crystal & symmetry & system & functional & remark & result \\
\hline
BiTeF & P3m1 & -0.8% uniaxial strain along [11-20] & r2SCAN+D3(BJ) & - & lowest zone-center optical phonon frequency (negative if imaginary) 75.25 1/cm \\
MnPd₃Ni₄ & #139 & - & PET-OMat-S (machine-learned potential) & - & formation energy -0.05 eV/atom \\
alpha-aluminum trifluoride & #167 & Mg atom occupying an Al lattice site & r2SCAN with HSE06 band edges & further charges may be stable & free-to-bound emission linewidth at 300 K (electron capture in charge state 0) 0.93 eV \\
AgInGa₄Te₈ & #5 & at 600 K & r2SCAN+rVV10 & - & median mean free path Λ of thermal energy carriers 43 nm; median group velocity of heat-carrying phonons 1.6 km s⁻¹; median τ_ph (heat carriers) 20 ps \\